melt-quenched amorphous Si–C–H (31 at.% Si, 31 at.% C and 38 at.% H, density 1.929 g/cm³) / r²SCAN+rVV10 (remark: a learned potential made the glass) / Young's modulus: 98.237 GPa / average bond length: 1.899 Å / ΔE_form: 0.008 eV/atom / p: -2.241 GPa
amorphous boron-nitrogen (50 at.% B and 50 at.% N, 2.370 g/cm3) / r²SCAN+rVV10 (remark: a learned potential made the glass) / Young's modulus: 224 GPa / mean coordination number ⟨r⟩: 3.08 / average bond length: 1.464 Å / ΔE_form: -0.992 eV/atom / p: 0.67 GPa
melt-quenched amorphous Si–C–H (22 at.% Si, 69 at.% C and 9 at.% H, density 2.725 g/cm³) / r²SCAN+rVV10 (remark: a learned potential made the glass) / Young's modulus: 290.615 GPa / mean coordination number ⟨r⟩: 3.630 / average bond length: 1.717 Å / ΔE_form: 0.458 eV/atom / p: 7.303 GPa
amorphous silicon-carbon-nitrogen (23 at.% Si, 59 at.% C and 18 at.% N, 2.581 g/cm3) / r²SCAN+rVV10 (remark: a learned potential made the glass) / Young's modulus: 253.295 GPa / mean coordination number ⟨r⟩: 3.345 / average bond length: 1.647 Å / ΔE_form: 0.052 eV/atom / p: -2.309 GPa
amorphous silicon-carbon (57 at.% Si and 43 at.% C, 2.589 g/cm3) / r²SCAN+rVV10 (remark: a learned potential made the glass) / Young's modulus: 213.096 GPa / average bond length: 1.993 Å / ΔE_form: 0.227 eV/atom / p: -8.797 GPa